According to r2SCAN+rVV10, SiO₂-ZnO-B₂O₃ glass (molar ratio 43.4:42.3:14.3) (remark: a learned potential made the glass) has a density of 3.242 g/cm³, a Young's modulus of 61.651 GPa, a mean coordination of the cations of 3.879, a mean bond length of 1.724 Å and a formation energy of -2.430 eV/atom. According to r2SCAN, ZnIn4Sn (space group P21/c) has a mean Bader charge (Zn) of -0.18 e, a mean Bader charge (In) of 0.10 e and a mean Bader charge (Sn) of -0.21 e. According to r2SCAN, Pd3Cu3Sn2 (space group Pmmm) has a lowest optical phonon at the zone centre (negative if imaginary) of 72.48 cm⁻¹. At the HSE06 with spin–orbit coupling level, conduction-band electrons in orthorhombic KNOF₂ (space group Pnma) (remark: The electrons are so heavy that they may hop rather than move in bands, which the calculation assumes) shows a Seebeck coefficient at 300 K (doping 1e+18 per cm³) of -745 μV/K, a Seebeck coefficient at 300 K (doping 1e+19 per cm³) of -547 μV/K, a Seebeck coefficient at 300 K (doping 1e+20 per cm³) of -350 μV/K and a Seebeck coefficient at 300 K (doping 1e+21 per cm³) of -164 μV/K. At the HSE06 level, Sb diffusing interstitially in rutile titania (space group P4₂/mnm) (+5 charge state) (remark: r2SCAN's barrier changed by -0.58 eV from the smaller supercell to the larger, so it may not be converged in the cell's size) shows a migration barrier (within the (0 0 1) plane) of 1.55 eV. At the r2SCAN level, the (100) facet of tetragonal Y₄GeS₃ (space group I4/mmm) (Y₄GeS₃ termination above Y₄GeS₃) shows a surface energy of 0.72 J/m². At the r2SCAN with HSE06 band edges level, interstitial O in TeO3 (space group R-3c) shows a unpaired electrons (charge +1) of 1 and a unpaired electrons (charge 0) of 0.00. At the r2SCAN level, Sc6Co2Si (space group Immm) shows a mean interband ε2 from 800 to 2500 nm of 38. At the r2SCAN level, orthorhombic WZr₂TiN₂ (space group Amm2) shows a volume of 14.1 Å³ per atom. At the strained cells' levels (r2SCAN, without spin-orbit coupling) level, tetragonal Zn₅SeS₄ (space group I4̄m2) shows an electrons' deformation potential of 6.4 eV. According to r2SCAN, orthorhombic TaO(PO₄) (tantalum oxide phosphate) (space group Pnma) has a field gradient Vzz (Ta) of 8.53 ×10²¹ V/m², a field gradient's asymmetry (Ta) of 0.24, a quadrupole coupling size (Ta) of 654 MHz, a highest NQR line (Ta) of 139 MHz, a field gradient Vzz (P) of -0.69 ×10²¹ V/m² and a field gradient's asymmetry (P) of 0.97. At the r2SCAN level, triclinic AgPd(BF₄)F₂ (space group P1) shows a mean Bader basin volume (Ag) of 20.3 Å³, a mean Bader basin volume (Pd) of 19.5 Å³, a mean Bader basin volume (B) of 1.0 Å³ and a mean Bader basin volume (F) of 14.0 Å³. At the r2SCAN+rVV10 level, Zn5SeTe4 (space group I-4) shows a mean electron effective mass of 0.11 electron masses. According to r2SCAN, monoclinic CrP₂O₈ (space group C2/c) (calculated at 300 K) has a median speed (heat carriers along the worst direction) of 2.1 km/s and a median lifetime (heat carriers along the worst direction) of 6.9 ps. According to r2SCAN, tetragonal SrIrPtAl₂ (space group P4/nmm) has a width of hyperbolic range of 0.00 eV and a mean interband ε2 from 800 to 2500 nm of 29. According to r2SCAN, rhombohedral Ca₃Ta₃NbN₈ (space group R3̄m) has a width of hyperbolic range of 0.04 eV and a mean interband ε2 from 800 to 2500 nm of 4.3. At the r2SCAN+rVV10 level, monoclinic Au₃Sn₂Sb₂ (space group C2/m) shows a states at the Fermi level of 0.38 per eV per atom. At the r2SCAN level, cubic Ir₇In (space group Fm3̄m) shows a bulk modulus of 327 GPa. According to HSE06, cubic In₇AlP₈ (space group F4̄3m) has an electronic permittivity of 8.78, a refractive index of 2.96, a birefringence of 0.000, a reflectance below the gap of 0.245 and an electronic polarisability of 68.3 Å³ per formula unit. At the r2SCAN level, hexagonal Ba₂In₆Ge₃ (space group P6̄2m) shows a nearest neighbours (In–Ge) of 2.81 Å and a nearest neighbours (Ba–Ge) of 3.58 Å. At the r2SCAN level, cubic Sc₁₂Co₆In (space group Im3̄) shows a nearest neighbours (Co–Co) of 2.14 Å, a nearest neighbours (Sc–Co) of 2.48 Å and a nearest neighbours (Sc–In) of 3.19 Å. At the r2SCAN level, rhombohedral MgS (magnesium sulphide) (space group R3m) (remark: signs depend on the cell's orientation) shows a Pockels coefficient (r33) of -0.92 pm/V, a Pockels coefficient (r13) of 0.25 pm/V, a Pockels coefficient (r51) of 0.21 pm/V and a Pockels coefficient (r22) of 0.11 pm/V. According to PBEsol, tetragonal Ce₃ZnN (space group P4/mmm) (same cell size and shape as La₃ZnN) has a transverse speed of sound in a polycrystal of 1.880 km/s and an elastic Debye temperature of 215.9 K. According to PBEsol, trigonal LaScGeN₂O₂ (space group P3m1) has a calculated band gap of 1.41 eV.